DFT results

crystal & space group & method & remark & result \\
\hline
BiNaOTe & P4/nmm & SevenNet-l3i5 (machine-learned potential) & - & unit cell volume (Z = 2) 183.1 Å³ \\
AlAcN2 & P21/c & DFT-r2SCAN & - & unit cell volume (16 atoms) 250.7 Å³ \\
B4 ZnO & - & SevenNet-0+D3(BJ) (machine-learned potential) & - & unit cell volume 48.61 Å³; number of formula units Z 2 \\
AuPdSn & Imm2 & DFT-HSE06 & doubtful: it relaxed to a cell whose proportions differ from the given one's by over 8% & unit cell volume 117.1 Å³; number of atoms in the cell 6 \\
CuV2C & R3m & PET-OMAD-S (machine-learned potential) & - & unit cell volume (hexagonal axes) 132.9 Å³; number of atoms in the cell 12 \\
MoCaBa2O6 & I4/m & PET-OMAD-S+D3(BJ) (machine-learned potential) & - & unit cell volume (20 atoms) 284.0 Å³ \\
Ti2Cr2La2CaO12 & C2 & r2SCAN+U & - & unit cell volume (Z = 2) 444.2 Å³; volume per atom 11.69 Å³ \\
TiCaO3 & P4mm & DFT-PBEsol & - & unit cell volume 58.19 Å³; number of atoms in the cell 5; volume per atom 11.64 Å³ \\
MnTiPb2O6 & P4/mmm & PET-OMat-S (machine-learned potential) & - & unit cell volume 122.5 Å³; number of atoms in the cell 10 \\
PrRe4Si2 & Cmmm & DFT-r2SCAN & - & unit cell volume 241.2 Å³; number of atoms in the cell 14 \\
GaZr2 & I4/mmm & optB86b-vdW & - & unit cell volume (Z = 2) 118.3 Å³ \\
Zn3CdMg2Se6 & P3m1 & DFT-PBEsol & - & unit cell volume 294.3 Å³; number of atoms in the cell 12 \\
Bi2MgO6 & P-31m & SevenNet-0 (machine-learned potential) & - & unit cell volume 121.3 Å³; number of atoms in the cell 9 \\
Os2KO6 & P-1 & r2SCAN+rVV10 & - & unit cell volume 218.2 Å³; number of formula units Z 2 \\
BiAgKRb & Ama2 & r2SCAN+rVV10 & - & unit cell volume (16 atoms) 587.7 Å³ \\
Rb3Cu2Br3Cl6 & R-3c & DFT-r2SCAN & - & unit cell volume (hexagonal axes) 2378 Å³; number of formula units Z 6; volume per atom 28.31 Å³ \\
CuBi3O6 & P2/m & MACE-MPA-0 (machine-learned potential) & - & unit cell volume (10 atoms) 151.8 Å³ \\
alpha-quartz SiO2 & P3221 & SevenNet-l3i5 (machine-learned potential) & - & unit cell volume 120.7 Å³; number of formula units Z 3; volume per atom 13.42 Å³ \\
TaTl2RbTe4 & I222 & r2SCAN+rVV10 & - & unit cell volume 634.1 Å³; number of atoms in the cell 16 \\
HfOTe & P4/nmm & DFT-PBEsol & - & unit cell volume (Z = 2) 114.7 Å³ \\
Y4AsSbBi2 & P2/m & DFT-PBEsol & - & unit cell volume 225.4 Å³; number of formula units Z 1 \\
GeSiN2O & P21 & revPBE+D3(BJ)-ATM & - & unit cell volume 127.0 Å³; number of formula units Z 2; volume per atom 12.70 Å³ \\
chalcopyrite GaCuSe2 & - & DFT-r2SCAN & - & unit cell volume (16 atoms) 349.0 Å³; volume per atom 21.82 Å³ \\
Zn8Co5 & I-43m & DFT-r2SCAN & - & unit cell volume (52 atoms) 649.0 Å³ \\
AgCo7 & Fmm2 & DFT-PBEsol & - & unit cell volume (32 atoms) 356.0 Å³ \\
SrYPd2Bi3 & P-4m2 & DFT-r2SCAN & - & unit cell volume 202.0 Å³; number of atoms in the cell 7 \\
Mg3Si4O12H2 & P-1 & r2SCAN+rVV10 & - & unit cell volume (21 atoms) 221.8 Å³ \\
ZnAgZr & P-6m2 & DFT-r2SCAN & - & unit cell volume 53.11 Å³; number of atoms in the cell 3 \\
TmBi2O4Br & P4/mmm & DFT-PBEsol & - & unit cell volume (8 atoms) 134.6 Å³; volume per atom 16.82 Å³ \\
Ni2Fe2Zr7HfAs4 & Cm & DFT-r2SCAN & - & unit cell volume (32 atoms) 563.8 Å³; volume per atom 17.62 Å³ \\
AgGaSiO5 & P1 & DFT-r2SCAN & - & unit cell volume (32 atoms) 463.7 Å³ \\
η-Sn4Au & Ccce & SCAN & - & unit cell volume 504.3 Å³; number of atoms in the cell 20 \\